formula & symmetry & case & functional & remark & result \\
\hline
YAuCuIn & #44 & - & HSE06 & - & mean density of states in a window of roughly ±0.4 eV centred on E$_F$ 0.299 states/eV per atom \\
Zr6PtIn & Pm-3 & Hf substituting for Zr, 1 in 24 & PBEsol & - & mean density of states in a window of roughly ±0.4 eV centred on E$_F$ 1.026 states/eV per atom \\
CsCl-type CoSi & Pm-3m & - & HSE06 & - & mean density of states in a window of roughly ±0.4 eV centred on E$_F$ 0.104 states/eV per atom; spin polarization P close to the Fermi level 46.60 %; maximum site-projected spin moment 1.085 μ_B \\
GeSiC & #119 & - & LDA & - & mean density of states in a window of roughly ±0.4 eV centred on E$_F$ 0.144 states/eV per atom \\
AgAl & P3m1 & Au substituting for Ag (site 3 of 3), 16.7% Au & r2SCAN & - & mean density of states in a window of roughly ±0.4 eV centred on E$_F$ 0.312 states/eV per atom \\
BiInNi$_2$O$_6$ & #146 & Va$_{Ni}^{×}$ (site 1 of 2), 40-atom cell & r2SCAN & - & mean density of states in a window of roughly ±0.4 eV centred on E$_F$ 0.349 states/eV per atom \\
NiBi$_2$ & #205 & Sb$_{Bi}$, 1 in 16 & r²SCAN+SOC & - & mean density of states in a window of roughly ±0.4 eV centred on E$_F$ 0.510 states/eV per atom \\
Zr$_4$CuAs & #124 & Au$_{Cu}$, 1 in 4 & GAM & - & mean density of states in a window of roughly ±0.4 eV centred on E$_F$ 0.894 states/eV per atom \\
NiB & Cmcm & As substituting for Ni, 1 in 12 & PBEsol & - & mean density of states in a window of roughly ±0.4 eV centred on E$_F$ 0.418 states/eV per atom \\
ScZnGaAl & #47 & - & SG4 & - & mean density of states in a window of roughly ±0.4 eV centred on E$_F$ 0.318 states/eV per atom \\
CoCrO4 & Cmcm & - & BEEF-vdW & - & mean density of states in a window of roughly ±0.4 eV centred on E$_F$ 0.420 states/eV per atom; spin polarization P close to the Fermi level 47.52 %; maximum site-projected spin moment 0.513 μ_B \\
Sc4Zn3AgSn4 & Imm2 & - & r²SCAN+D3(BJ) & - & mean density of states in a window of roughly ±0.4 eV centred on E$_F$ 0.393 states/eV per atom \\
Nb$_4$InGaC$_2$ & #187 & Ar$_{i}^{×}$, 32-atom cell & HISS & - & mean density of states in a window of roughly ±0.4 eV centred on E$_F$ 0.306 states/eV per atom \\
LaLu$_5$Ru$_4$Ni$_2$ & #139 & - & LDA (VWN) & - & mean density of states in a window of roughly ±0.4 eV centred on E$_F$ 0.521 states/eV per atom \\
V$_{12}$RuGe$_3$ & #47 & Va$_{V}^{×}$ (site 3 of 5), 32-atom cell & HSE06 & - & mean density of states in a window of roughly ±0.4 eV centred on E$_F$ 0.652 states/eV per atom \\
LaNiO$_3$ & #167 & Be$_{Ni}$, 12.5% Be & r2SCAN & - & mean density of states in a window of roughly ±0.4 eV centred on E$_F$ 0.072 states/eV per atom; spin polarization P close to the Fermi level 77.95 %; net spin magnetisation per cell 6 μ_B; maximum site-projected spin moment 1.335 μ_B \\
Pd$_3$Sb$_2$S$_2$ & #199 & - & PBEsol & - & mean density of states in a window of roughly ±0.4 eV centred on E$_F$ 0.284 states/eV per atom \\
Cu$_2$SiTe$_4$ & #121 & I$_{Te}$, 5% I & PBEsol & - & mean density of states in a window of roughly ±0.4 eV centred on E$_F$ 0.550 states/eV per atom \\
TiSn3S4Te4 & C2 & - & PBEsol & - & mean density of states in a window of roughly ±0.4 eV centred on E$_F$ 0.408 states/eV per atom \\
SrAuSnPb & #12 & 2 + 2 superlattice & r2SCAN & - & mean density of states in a window of roughly ±0.4 eV centred on E$_F$ 0.356 states/eV per atom \\
In$_7$Zn$_5$ & #25 & on the lattice of In7Sn5 & vdW-DF3-opt1 & doubtful & mean density of states in a window of roughly ±0.4 eV centred on E$_F$ 0.462 states/eV per atom \\
NiBi2O6 & Pnnm & - & vdW-DF3-opt1 & - & mean density of states in a window of roughly ±0.4 eV centred on E$_F$ 0.297 states/eV per atom \\
Pd$_5$AuIn$_6$ & #10 & C$_{i}^{×}$, 24-atom cell & r²SCAN+SOC & - & mean density of states in a window of roughly ±0.4 eV centred on E$_F$ 0.271 states/eV per atom \\
RuCo2Ni & P4/mmm & - & BEEF-vdW & - & mean density of states in a window of roughly ±0.4 eV centred on E$_F$ 1.290 states/eV per atom; spin polarization P close to the Fermi level -12.04 %; maximum site-projected spin moment 1.625 μ_B \\
Ba$_3$Cr$_2$O$_8$ (barium chromate(V)) & #166 & +2.25% biaxial strain in the (10-10) plane, other dimensions held & PBEsol & - & mean density of states in a window of roughly ±0.4 eV centred on E$_F$ 0.400 states/eV per atom; spin polarization P close to the Fermi level 98.09 %; maximum site-projected spin moment 0.703 μ_B; strain energy per atom 8.569 meV atom⁻¹; mean in-plane stress (negative in compression) 3.696 GPa \\
Cu$_7$In & #225 & Li$_{Cu}$ (next to 10 Cu and 2 In), 1 in 28 & HSE06 & - & mean density of states in a window of roughly ±0.4 eV centred on E$_F$ 0.188 states/eV per atom \\
Al$_3$InNPAs$_2$ & #38 & - & PBEsol & - & mean density of states in a window of roughly ±0.4 eV centred on E$_F$ 0.177 states/eV per atom \\
Sc4PdGa3 & Pmm2 & - & r²SCAN+SOC & - & mean density of states in a window of roughly ±0.4 eV centred on E$_F$ 0.694 states/eV per atom \\
Ta$_2$MnCuPt$_{12}$ & #139 & +1% biaxial strain in the (001) plane, other dimensions held & PBEsol & - & mean density of states in a window of roughly ±0.4 eV centred on E$_F$ 0.633 states/eV per atom; spin polarization P close to the Fermi level 10.55 %; maximum site-projected spin moment 3.893 μ_B; strain energy per atom 5.057 meV atom⁻¹; mean in-plane stress (negative in compression) 5.471 GPa \\
L12 NbRu$_3$ & #221 & Cr$_{Nb}$, 1 in 8 & HSE06 & - & mean density of states in a window of roughly ±0.4 eV centred on E$_F$ 0.812 states/eV per atom \\
VAu$_5$ & #38 & - & r2SCAN & doubtful: this method may have relaxed the cell to another structure than the given one & mean density of states in a window of roughly ±0.4 eV centred on E$_F$ 0.461 states/eV per atom; spin polarization P close to the Fermi level 26.77 %; highest Γ-point phonon frequency of the simulation cell 187.7 cm⁻¹ \\
Hf$_5$Ir$_3$ & #193 & Au$_{Ir}$, 16.7% Au & LDA & - & mean density of states in a window of roughly ±0.4 eV centred on E$_F$ 0.887 states/eV per atom \\